Computed values

Hf$_{4}$AuSnN$_{2}$ (P-6m2) by PET-OMat-S (machine-learned potential) -> unit cell volume (Z = 1) 131.3 Å³, volume per atom 16.41 Å³
mixed-valence perovskite CsAuCl$_{3}$ by MACE-MPA-0+D3(BJ) (machine-learned potential) -> unit cell volume (20 atoms) 605.8 Å³, volume per atom 30.29 Å³
KTlZn$_{2}$As$_{2}$ (P-3m1) by SevenNet-l3i5 (machine-learned potential) -> unit cell volume (6 atoms) 157.4 Å³
V$_{5}$CuC$_{2}$ (Immm) by PET-MAD-S 1.6 (machine-learned potential) -> unit cell volume 176.8 Å³, number of formula units Z 2
Rb3S2F (R-3c) by r²SCAN+rVV10 -> unit cell volume (hexagonal axes) 1021 Å³, number of atoms in the cell 36
Ga2Al3P4As (Imm2) by PBEsol -> unit cell volume 415.6 Å³, number of formula units Z 2
GaAlAsSb (R3m) by LDA -> unit cell volume (hexagonal axes) 303.1 Å³, number of atoms in the cell 12, volume per atom 25.26 Å³
HfCo$_{2}$ (Fd-3m) by PET-OMat-S (machine-learned potential) -> unit cell volume 323.0 Å³, number of formula units Z 8
CaV4O11 (C2/m) by r2SCAN -> unit cell volume (32 atoms) 470.4 Å³
Ba$_{24}$Nb$_{15}$O$_{60}$(SO$_{4}$) (R3m) by r2SCAN -> unit cell volume (hexagonal axes, Z = 3) 5401 Å³, volume per atom 17.31 Å³
GaAl$_{2}$P$_{2}$Sb (I-4m2) by r²SCAN+SOC -> unit cell volume (Z = 2) 277.9 Å³
CdAlCl$_{4}$ (P-1) by r²SCAN+rVV10 -> unit cell volume (12 atoms) 320.2 Å³, volume per atom 26.68 Å³